Calculated properties

| compound | symmetry | case | theory | migration barrier for H by vacancies [eV] |
|---|---|---|---|---|
| Na₂BaAgH₅ | I4/mcm, #140 | ion: H, by: vacancy, directions: 1 | r2SCAN (on a learned potential's structures, which DFT didn't relax again where its forces were small, with any size correction from that potential's own relaxations) | 0.25 |